DFT results

Task: estimate the AM05+U result for monoclinic double perovskite Sr$_{2}$CrSbO$_{6}$ (space group #12) (spins parallel).
Answer: volume per atom 12.3 Å3/atom

Q: What does r²SCAN give for Ag2ZnAuF6 (space group P-1)?
A: The energy separation to the next valence band of the same spin is 0.03 eV.

Q: What does r2SCAN+SOC give for holes in CaIn2 (space group P63/mmc) (remark: The undoped crystal's own electrons and holes change the coefficient by 10 μV/K or more up to 10²⁰ per cm³ at 300 K, up to 10²¹ at 600 K and up to 10²¹ at 900 K, and the second set's often at heavier doping and lower temperature too. Those values, of which some even have their sign reversed, hang on the overlap, and on giving electrons and holes the same relaxation time. r2SCAN can close a real gap. HSE06 gives these bands no gap)?
A: The 300 K Seebeck coefficient when doped to 1e+18 carriers per cubic centimeter is -14 μV K⁻¹, the 300 K Seebeck coefficient when doped to 1e+19 carriers per cubic centimeter is -14 μV K⁻¹, the 300 K Seebeck coefficient when doped to 1e+20 carriers per cubic centimeter is -12 μV K⁻¹ and the 300 K Seebeck coefficient when doped to 1e+21 carriers per cubic centimeter is 13 μV K⁻¹.

Task: estimate the r²SCAN result for monoclinic ordered Hf$_{0.5}$Zr$_{0.5}$Ta$_{2}$MoC$_{3}$ (space group #6).
Answer: d$_{min}$(Ta–first shell) 2.164 angstrom and maximum first-shell bond length around tantalum 2.206 angstrom

Q: What does HSE give for tetragonal Ag$_{2}$BeSiTe$_{4}$ (space group #121)?
A: The calculated min. direct gap is 0.96 eV, the mass per unit volume is 5.61 g/cm3 and the decomposition energy (negative if stable) is 62 meV atom⁻¹.

Task: estimate the r²SCAN result for orthorhombic LaCu$_{3}$In$_{2}$ (space group #65).
Answer: absorption cross section per unit volume of a small sphere in water from 400 to 700 nm 21 μm²/μm³ and absorption cross section per unit volume of a small sphere in water from 700 to 1350 nm 5.3 μm²/μm³

Task: estimate the r²SCAN result for tetragonal NiIrCu (space group #129).
Answer: rigidity modulus 117 GPa and E 299 GPa

Q: What does r²SCAN give for rhombohedral ordered Ta$_{0.75}$Nb$_{0.25}$Fe$_{2}$ (space group #160)?
A: The density of electronic states at ε$_{F}$ is 0.99 per eV per atom.